First-principles data

| crystal | symmetry | case | theory | remark | result |
|---|---|---|---|---|---|
| Ag1 Cu1 In2 Te4 | I-4, no. 82 | - | HSE06 + spin-orbit coupling | - | σ/τ (undoped, 600 K) 0.0020 ×10¹⁸ per Ω m s; σ/τ (undoped, 900 K) 0.040 ×10¹⁸ per Ω m s |
| Rh1 Si1 Ta1 | P21/m, no. 11 | - | DFT (r2SCAN) | - | Bader partial charge averaged over Ta sites 1.34 e; Bader partial charge averaged over Rh sites -1.12 e; Bader partial charge averaged over Si sites -0.22 e |
| Cu1 Ga1 Se1 Te1 | I212121, no. 24 | - | r2SCAN + spin-orbit coupling | The undoped crystal's own electrons and holes change the coefficient by 10 μV/K or more up to 10¹⁸ per cm³ at 600 K and up to 10¹⁹ at 900 K, and the second set's often at heavier doping and lower temperature too. Those values, of which some even have their sign reversed, hang on the gap, and on giving electrons and holes the same relaxation time. r2SCAN usually makes a gap too narrow. HSE06 gives these bands a gap of 1.09 eV | intrinsic carrier density at 300 K 3.1e+14 cm^-3; intrinsic carrier density at 600 K 1.1e+17 cm^-3; intrinsic carrier density at 900 K 1.2e+18 cm^-3 |
| Al1 P1 Se4 | P-42c, no. 112 | - | r2SCAN+rVV10 | - | band-gap shift per unit pressure -186 meV/GPa; calculated derivative of the band gap with respect to ln V 3.21 eV; calculated direct band gap deformation potential ∂E_g,dir/∂ln V 4.97 eV; inverse volume compressibility 17.2 GPa |
| Ag6 Sb1 Zn1 | P4/mmm, no. 123 | - | DFT (r2SCAN) | - | density of states at the Fermi level 0.30 per eV per atom |
| Na2AuPO4 | I-42m | on the lattice of Na2AgPO4 | DFT (r2SCAN) | without LO-TO splitting | top zone-centre optical mode 985 cm⁻¹ |
| C14H15BrClN3O3 | P-1 | - | hybrid DFT (HSE06) | - | calculated E_g (direct) 1.84 eV; calculated E_g (with SOC) 1.80 eV |
| Au3 Ga3 Sr1 | Pmmn, no. 59 | - | DFT (r2SCAN) | - | DOS at the Fermi level (SOC included) 0.34 per eV per atom |